Simulation summary

We ran r2SCAN+U on orthorhombic NdMnO3 and found that its TC without 4f moments is 166 K, its MFA critical temperature neglecting the 4f magnetic moments is 265 K, its θCW without 4f moments is 265 K, its width of the magnon spectrum is 72 meV, its spin wave stiffness parameter Dsw is 63 meV Å² and its exchange constant A is 1.7 pJ/m.
We ran GW (G0W0@r2SCAN) on As3 Ge2 Mg2 P1 (space group C2, #5) and found that its calculated E_gap is 1.98 eV.
We ran r2SCAN on Ag3 In1 Sr2 Zn4 (space group P-4m2, #115) and found that its free-carrier plasma frequency is 5.06 eV, its Fermi-surface rms average of vF is 6.42 ×10⁵ m/s, its product of electrical resistivity ρ and carrier mean free path λ is 13.6 ×10⁻¹⁶ Ω m², its minimum unscreened plasma frequency is 4.12 eV, its maximum plasma frequency is 5.47 eV and its ρλ product along the best axis is 11.5 ×10⁻¹⁶ Ω m².
When Ag3 Pt1 Sr2 (space group Cm, #8) is calculated with r2SCAN, the 44 component of the elastic stiffness tensor in Voigt notation is 24.3 GPa, the 55 component of the elastic stiffness tensor in Voigt notation is 23.6 GPa, the 66 component of the elastic stiffness tensor in Voigt notation is 22.1 GPa, the 15 component of the elastic stiffness tensor in Voigt notation is 5.5 GPa, the 25 component of the elastic stiffness tensor in Voigt notation is 15.4 GPa and the 35 component of the elastic stiffness tensor in Voigt notation is -1.9 GPa.
When Hf1 Ni7 (space group P-6m2, #187) is calculated with HSE06 (remark: doubtful: the cell isn't fully relaxed), the calculated E_gap is 0.00 eV.
We ran r2SCAN+rVV10 on Ba2CePaP4 (space group P2/m) and found that its DOS at EF with SOC is 0.51 per eV per atom.
When C4H7N5O2 (space group P21/c, #14) is calculated with HSE06, the calculated direct band gap is 5.03 eV and the calculated band gap including spin-orbit coupling is 5.02 eV.
When Ca2 Ga3 In1 Zn4 (space group P-4m2, #115) is calculated with r2SCAN, the small-sphere absorption in water over the 400–700 nm range is 13 μm²/μm³ and the small-sphere absorption in water over the 700–1350 nm range is 7.5 μm²/μm³.
When Ag1 Au7 In2 Sb2 (space group C2/m, #12) is calculated with r2SCAN, the Bader partial charge averaged over Ag sites is 0.29 e, the Bader partial charge averaged over Au sites is -0.37 e, the Bader partial charge averaged over In sites is 0.76 e and the Bader partial charge averaged over Sb sites is 0.38 e.
When Co2 Lu3 Si3 (space group Cmcm, #63) is calculated with r2SCAN, the ΔEf is -0.76 eV atom⁻¹.
We ran r2SCAN on Cr1 K2 S4 Sc1 (space group P2/m, #10) and found that its unsigned quadrupole coupling constant (QCC) of Cr is 2.53 MHz and its position of the highest-frequency peak in the chromium NQR spectrum is 1.29 MHz.
We ran PBEsol on TiB (space group Pnma) (+4.5% uniaxial strain along [100]) and found that its DOS near EF (about ±0.2 eV) is 0.503 states/eV per atom, its total energy per atom referenced to zero strain is 24.37 meV atom⁻¹ and its uniaxial stress (+ tensile, − compressive) is 16.45 GPa.
When Mn2FeH6 (space group Fm-3m) is calculated with r2SCAN, the mean atomic volume is 6.8 Å³ per atom.
We ran r2SCAN+rVV10 on Br8 Ce1 Na2 Sr1 (space group P2/m, #10) and found that its ΔE_hull is 54 meV atom⁻¹, its E_coh per atom is 3.58 eV atom⁻¹ and its volumetric mass density is 3.76 g/cm³.
We ran r2SCAN+rVV10 on Ba1 F1 S2 Sb1 (space group P-1, #2) and found that its Bader partial charge averaged over Ba sites is 1.62 e, its Bader partial charge averaged over Sb sites is 1.22 e, its Bader partial charge averaged over S sites is -0.99 e and its Bader partial charge averaged over F sites is -0.85 e.
When C14 HfFe2 (space group P63/mmc, #194) is calculated with r2SCAN, the free-carrier plasma frequency is 3.22 eV, the Fermi-surface rms average of vF is 3.32 ×10⁵ m/s, the product of electrical resistivity ρ and carrier mean free path λ is 16.8 ×10⁻¹⁶ Ω m², the minimum unscreened plasma frequency is 2.74 eV, the maximum plasma frequency is 4.01 eV and the ρλ product along the best axis is 10.9 ×10⁻¹⁶ Ω m².
When C_O in O2 Zr1 (space group Pca21, #29) (Wyckoff site 4a, (x, y, z) = (0.13, 0.43, 0.36), atomic chemical potentials minimizing the defect formation energy) is calculated with r2SCAN with HSE06 band edges (remark: further charges may be stable), the formation energy in the -2 charge state with the Fermi level at the valence band maximum is 10.59 eV.
When Ge4 Ir1 Pd2 (space group P-1, #2) is calculated with r2SCAN, the a is 3.309 Å, the lattice parameter b is 6.351 Å, the unit-cell parameter c is 6.382 Å, the volumetric mass density is 9.866 g/cm³, the average distance from each atom to its closest neighbor is 2.505 Å and the d_min(Ge–first shell) is 2.491 Å.
We ran r2SCAN+rVV10 on C6H8CdN10S2 (space group P21/c, #14) and found that its bulk modulus is 19 GPa.
When S1 Se1 Si4 Te2 Zr4 (space group Ama2, #40) is calculated with PBEsol, the volumetric mass density is 6.052 g/cm³, the average distance from each atom to its closest neighbor is 2.676 Å, the a is 7.207 Å, the lattice parameter b is 7.229 Å and the unit-cell parameter c is 17.77 Å.
We ran r2SCAN+rVV10 on amorphous Si82Mg18 oxynitride with 15% N (remark: a learned potential made the glass; the cells have voids) and found that its vibrational specific heat (harmonic, T = 500 K) is 0.984 J g⁻¹ K⁻¹ and its vibrational specific heat (harmonic, T = 600 K) is 1.05 J g⁻¹ K⁻¹.
We ran HSE06 on Cs4CdZnGe2 (space group C2/m) (on the lattice of Cs4CdZnPb2) and found that its calculated E_gap is 0.42 eV.
When Cs2 Li1 Nb1 Se4 (space group Fddd, #70) is calculated with r2SCAN+rVV10 with independent particles and HSE06's gap, at 589 nm, the birefringence at 589 nm (if below the direct band gap) is 0.113 and the refractive index n at 589 nm (below the direct band gap) is 2.32.
When V_Ce in Ce1 Hf3 O8 (space group P-1, #2) is calculated with r2SCAN with HSE06 band edges, the zero-phonon energy for hole capture at a centre of charge -2 is 2.02 eV, the Franck–Condon shift for hole capture at charge -2 is 1.07 eV and the classical barrier for nonradiative hole capture in charge state -2 is 0.21 eV.